Computed values

We ran r²SCAN on NaCa4(BO3)3 in P1 and found that its unit cell volume is 197.7 Å³, its number of formula units Z is 1 and its volume per atom is 11.63 Å³.
When Gd$_2$EuTe$_4$ in Pnma is calculated with r²SCAN, the unit cell volume (28 atoms) is 973.3 Å³.
When Hg$_4$BeTe$_5$ in I-4 is calculated with HSE, the unit cell volume is 643.6 Å³ and the number of formula units Z is 2.
We ran SevenNet-l3i5 (machine-learned potential) on YNaAs$_2$O$_7$ in C2 and found that its unit cell volume (22 atoms) is 331.6 Å³.
We ran GGA-PBEsol on LaSrNO in R3m and found that its unit cell volume (hexagonal axes) is 212.5 Å³, its number of formula units Z is 3 and its volume per atom is 17.71 Å³.
When Ta$_3$C$_2$P in P6$_3$/mmc is calculated with r²SCAN, the unit cell volume (12 atoms) is 150.7 Å³.
When Ga$_2$PtCs in P-3m1 is calculated with r2SCAN+rVV10, the unit cell volume (8 atoms) is 238.2 Å³.
We ran r²SCAN on InCdSbS in R3m and found that its unit cell volume (hexagonal axes, Z = 3) is 365.5 Å³.
We ran r2SCAN+U on FeNaF$_3$ in Cmcm and found that its unit cell volume is 234.2 Å³, its number of formula units Z is 4 and its volume per atom is 11.71 Å³.
We ran PBE+D3(BJ) on B1 MgTe and found that its unit cell volume is 203.0 Å³ and its number of formula units Z is 4.
When Zn$_6$Pd$_3$Ta$_2$Zr in Imm2 is calculated with HSE, the unit cell volume is 372.7 Å³ and the number of atoms in the cell is 24.
We ran PET-OMAD-S (machine-learned potential) on ZnAgCuGeS$_4$ in I-4 and found that its unit cell volume is 311.7 Å³, its number of atoms in the cell is 16 and its volume per atom is 19.48 Å³.
We ran LDA on ZrGeO$_4$ in P2$_1$ and found that its unit cell volume (Z = 2) is 124.2 Å³.
When Al$_2$CuCo in Imm2 is calculated with LDA, the unit cell volume (8 atoms) is 94.54 Å³ and the volume per atom is 11.82 Å³.
We ran rev-vdW-DF2 on Pb4SSeTe2 in C2/m, no. 12 and found that its unit cell volume is 518.9 Å³, its number of formula units Z is 2 and its volume per atom is 32.43 Å³.
When InAgMgCaSe$_4$ in I-4 is calculated with PET-MAD-S 1.6 (machine-learned potential), the unit cell volume is 467.1 Å³, the number of formula units Z is 2 and the volume per atom is 29.19 Å³.
We ran r²SCAN on VMgRbO$_4$ in Pnma and found that its unit cell volume is 516.3 Å³, its number of formula units Z is 4 and its volume per atom is 18.44 Å³.
We ran AM05 on Sc$_4$SiGeS$_2$ in P2/m and found that its unit cell volume is 148.8 Å³ and its number of formula units Z is 1.
When LaLuCo4B4 in P4/mmm is calculated with r²SCAN, the unit cell volume is 120.8 Å³ and the number of formula units Z is 1.
We ran r²SCAN on ν-DyBO$_3$ and found that its unit cell volume is 220.6 Å³ and its number of atoms in the cell is 20.
When Al$_3$NiCa$_2$O$_8$ in P2$_1$ is calculated with PBE+U, the unit cell volume (Z = 2) is 374.1 Å³.
We ran SOGGA on NaKRbAs in P6$_3$mc and found that its unit cell volume (8 atoms) is 266.3 Å³.
When lapieite (NiCuSbS$_3$) is calculated with r²SCAN, the unit cell volume (24 atoms) is 448.3 Å³.
We ran SevenNet-0 (machine-learned potential) on SnZnN$_2$ in R3m and found that its unit cell volume (hexagonal axes, Z = 3) is 168.7 Å³.
We ran WC on 3R β-CuCNS in R3m and found that its unit cell volume (hexagonal axes, 12 atoms) is 204.0 Å³ and its volume per atom is 17.00 Å³.
We ran SevenNet-0 (machine-learned potential) on RuIr$_3$S$_8$ in R-3 and found that its unit cell volume (hexagonal axes) is 560.2 Å³, its number of atoms in the cell is 36 and its volume per atom is 15.56 Å³.
We ran HSE on TiYGe in P4/nmm and found that its unit cell volume is 125.5 Å³ and its number of formula units Z is 2.
We ran GGA-PBEsol on ZrCaO$_3$ in R-3c and found that its unit cell volume (hexagonal axes, 30 atoms) is 390.6 Å³.
We ran GGA-PBEsol on Cu$_2$AgAsSe$_3$S in Cm and found that its unit cell volume is 343.6 Å³ and its number of formula units Z is 2.
When In$_3$AuPd$_2$ in P-3m1 is calculated with HSE12s, the unit cell volume (Z = 1) is 109.5 Å³ and the volume per atom is 18.25 Å³.
We ran GGA-PBEsol on SnSiGe$_2$ in P-4m2 and found that its unit cell volume is 98.49 Å³ and its number of formula units Z is 1.
We ran SevenNet-l3i5 (machine-learned potential) on In$_2$PAs in P-4m2 and found that its unit cell volume is 112.1 Å³, its number of formula units Z is 1 and its volume per atom is 28.04 Å³.